{"compound": "BiBeF5", "space_group": "C2/c", "method": "HSE", "calculated min. direct gap [eV]": 5.86, "calculated band gap in the presence of spin-orbit coupling [eV]": 4.73, "calculated smallest same-k valence-to-conduction gap with SOC [eV]": 4.73}
{"compound": "OsPaY (210)", "space_group": "Pnma", "method": "r²SCAN", "WF [eV]": 3.45}
{"compound": "Pb3ZrTi2O9", "space_group": "Pmm2", "system": "(010) surface, ending in half a plane of PbO over TiO2, PbO and ZrO2, from the bulk band edges", "method": "HSE", "surface ionisation energy [eV]": 5.69}
{"compound": "SnCrSe4", "space_group": "C2/m", "method": "r2SCAN+rVV10", "layer height h from lowest to highest nucleus [Å]": 3.17, "bulk layer spacing d [Å]": 5.85, "minimum interatomic separation between neighbouring layers [Å]": 3.60}
{"compound": "Sc2CaTe4", "space_group": "Cmcm", "method": "r2SCAN+rVV10 shifted to the HSE06 gap", "n (E ∥ a, λ = 589 nm)": 4.07, "real part of the refractive index for E ∥ b at 589 nm": 3.76, "index of refraction for c-polarized light (589 nm)": 3.90}
{"compound": "InSb2O4Br", "space_group": "P4/mmm", "method": "HSE", "calculated smallest direct gap [eV]": 2.558, "median of the optical transition energies [eV]": 6.917}
{"compound": "SrNiGe", "space_group": "C2/m", "method": "HSE", "calculated VBM–CBM gap [eV]": 0.00}
{"compound": "BaTl2O2", "space_group": "R-3m", "method": "r2SCAN+rVV10", "single-crystal elastic constant C11 [GPa]": 69.4, "single-crystal elastic constant C12 [GPa]": 44.0, "single-crystal elastic constant C13 [GPa]": 24.5, "single-crystal elastic constant C33 [GPa]": 41.9, "single-crystal elastic constant C44 [GPa]": 19.4, "single-crystal elastic constant C14 [GPa]": -4.2}
{"compound": "Li2ZnGeO4", "space_group": "Pmn21", "method": "r²SCAN", "remark": "signs depend on the cell's orientation", "ionic contribution to the electro-optic coefficient r33 [pm/V]": -0.86, "ionic contribution to the electro-optic coefficient r23 [pm/V]": 0.74, "ionic contribution to the electro-optic coefficient r13 [pm/V]": 0.61, "ionic contribution to the electro-optic coefficient r42 [pm/V]": 0.32, "ionic contribution to the electro-optic coefficient r51 [pm/V]": 0.22}
{"compound": "CuAtO3(OH)", "space_group": "Pnma", "method": "r2SCAN+U", "main component V_zz of the EFG tensor at H [×10²¹ V/m²]": 3.19, "H quadrupolar asymmetry parameter η_Q": 0.03, "magnitude of C_Q(H) [MHz]": 0.220, "highest zero-field quadrupole resonance frequency of the H nuclei [MHz]": 0.167}
{"compound": "C2/c Pd5B2(100) on C2/c SnNb2O6(100)", "method": "r2SCAN+rVV10", "minimum atom–atom distance between film and substrate [Å]": 2.29, "interface dipole (ID) [eV]": 0.597}
{"compound": "ZrS2", "space_group": "R-3m", "system": "+1.5% biaxial strain in the (0001) plane", "method": "r2SCAN0", "calculated smallest direct gap [eV]": 3.270}
{"compound": "Sr2AcUO6", "space_group": "P21/c", "method": "HSE", "maximum absolute local magnetic moment on U (atomic-sphere integration) [Bohr magnetons]": 0.88}
{"compound": "In3Mg", "space_group": "Pm-3m", "method": "GW (G₀W₀@PBE)", "calculated VBM–CBM gap [eV]": 0.00}
{"compound": "MnZn3S4", "space_group": "P3m1", "system": "at 300 K", "method": "r²SCAN", "force from third-order IFCs as % of that from second-order IFCs at classical thermal displacements": 21, "four-phonon share of heat-carrying phonon scattering in per cent": 23, "coherence contribution to lattice thermal conductivity in percent": 1}
{"compound": "Sn2O(C4O4)·H2O", "space_group": "C2/m", "method": "r2SCAN+rVV10", "vibrational free energy at 50 K [meV per atom]": 130, "vibrational free energy at 100 K [meV per atom]": 128, "vibrational free energy at 200 K [meV per atom]": 118, "vibrational free energy at 298 K [meV per atom]": 102, "vibrational free energy at 600 K [meV per atom]": 25, "vibrational free energy at 1000 K [meV per atom]": -123}